Task: estimate the r2SCAN+U result for orthorhombic La2FeSbO7 in Imma, orthorhombic.
Answer: rms displacement u_rms of La along [100] at T = 298 K 0.070 angstrom, root mean square displacement (RMSD) of La along the crystallographic b axis at 298 K 0.088 angstrom, square root of the c-axis mean-square displacement (MSD) of La at 298 K 0.084 angstrom, rms displacement u_rms of Fe along [100] at T = 298 K 0.073 angstrom, root mean square displacement (RMSD) of Fe along the crystallographic b axis at 298 K 0.068 angstrom and square root of the c-axis mean-square displacement (MSD) of Fe at 298 K 0.068 angstrom

Q: What does r2SCAN with HSE06 band edges give for a B monovacancy in triclinic Ba3Si2B6O16 in P-1, triclinic (2i, frac. coords. 0.48 0.09 0.25, growth conditions minimizing the defect's E_form) (remark: further charges may be stable)?
A: The energy of defect formation with the Fermi level at the gap centre is 1.61 eV.

Task: estimate the PET-MAD-S 1.6+D3(BJ) (machine-learned potential) result for C5H4N2Se2 in P21/m.
Answer: ΔEf 0.10 eV per atom

Task: estimate the B3LYP result for Yb2Ni12P7 in P-6.
Answer: ΔEf -0.61 eV per atom